Simulation summary

[r2SCAN meta-GGA] yttrium(II) oxide in R-3m: product of λ and the phonons' mean square energy in r2SCAN, with any correction for spin-orbit coupling = 92 meV², logarithmic mean energy of the phonons that couple in r2SCAN, with any correction for spin-orbit coupling = 16.2 meV, thermodynamic critical field at 0 K = 0 mT